1. BiInS2 [C2/m]: r2SCAN+rVV10 elastic constant (C46) -3.8 GPa
2. tetragonal Rh5Sc2SiB2 [P4/mbm]: r2SCAN elastic constant (C11) 377 GPa, elastic constant (C12) 155 GPa, elastic constant (C13) 157 GPa, elastic constant (C33) 343 GPa, elastic constant (C44) 99.4 GPa, elastic constant (C66) 139 GPa
3. monoclinic V2MnSe2S2 [C2/m]: r2SCAN elastic constant (C46) -5.2 GPa
4. orthorhombic LaPt2Au3 intermetallic [Imm2]: r2SCAN elastic constant (C11) 214 GPa, elastic constant (C12) 98.0 GPa, elastic constant (C13) 135 GPa, elastic constant (C22) 220 GPa, elastic constant (C23) 116 GPa, elastic constant (C33) 198 GPa
5. orthorhombic EuNaAsS4 [Ama2]: PBEsol+U elastic constant (C11) 48.6 GPa, elastic constant (C12) 16.2 GPa, elastic constant (C13) 28.4 GPa, elastic constant (C22) 52.1 GPa, elastic constant (C23) 18.9 GPa, elastic constant (C33) 62.0 GPa
6. monoclinic ZrTeO5 [C2/c]: r2SCAN elastic constant (C46) -19.7 GPa
7. monoclinic lanthanum gadolinium oxide (La15GdO24) [C2]: r2SCAN elastic constant (C44) 51.8 GPa, elastic constant (C55) 34.7 GPa, elastic constant (C66) 48.6 GPa, elastic constant (C15) 0.1 GPa, elastic constant (C25) 0.0 GPa, elastic constant (C35) 0.0 GPa
8. Sr3In2Ga4 [C2/m]: r2SCAN elastic constant (C44) 33.9 GPa, elastic constant (C55) 32.6 GPa, elastic constant (C66) 30.3 GPa, elastic constant (C15) -8.6 GPa, elastic constant (C25) -5.1 GPa, elastic constant (C35) -12.8 GPa
9. monoclinic MnPd2 intermetallic [C2/m]: r2SCAN elastic constant (C11) 236 GPa, elastic constant (C12) 135 GPa, elastic constant (C13) 93.2 GPa, elastic constant (C22) 201 GPa, elastic constant (C23) 116 GPa, elastic constant (C33) 245 GPa
10. tetragonal Ni2LaGeP [P4/nmm]: r2SCAN elastic constant (C11) 221 GPa, elastic constant (C12) 73.9 GPa, elastic constant (C13) 105 GPa, elastic constant (C33) 201 GPa, elastic constant (C44) 96.0 GPa, elastic constant (C66) 59.1 GPa
11. tetragonal strontium platinum nitride (Sr2PtN2) [I4/mmm]: r2SCAN elastic constant (C11) 124 GPa, elastic constant (C12) 45.9 GPa, elastic constant (C13) 42.2 GPa, elastic constant (C33) 209 GPa, elastic constant (C44) 32.1 GPa, elastic constant (C66) 53.4 GPa
12. tetragonal Ti8Cu3Ag intermetallic [P4/mmm]: r2SCAN elastic constant (C11) 212 GPa, elastic constant (C12) 65.6 GPa, elastic constant (C13) 112 GPa, elastic constant (C33) 168 GPa, elastic constant (C44) 88.4 GPa, elastic constant (C66) 41.9 GPa
13. triclinic CuC3N3H4Cl [P-1]: r2SCAN+rVV10 elastic constant (C24) -2.1 GPa, elastic constant (C25) 1.2 GPa, elastic constant (C26) 6.0 GPa, elastic constant (C34) 3.0 GPa, elastic constant (C35) 14.9 GPa, elastic constant (C36) 0.0 GPa
14. Y2MgIn [Fm-3m]: r2SCAN elastic constant (C11) 72.4 GPa, elastic constant (C12) 46.8 GPa, elastic constant (C44) 58.2 GPa
15. cubic vanadium tungsten germanide (V6WGe) [Pm-3]: r2SCAN elastic constant (C11) 317 GPa, elastic constant (C12) 148 GPa, elastic constant (C44) 85.2 GPa
16. Co2Ni5Pt5 [C2/m]: r2SCAN elastic constant (C46) -2.8 GPa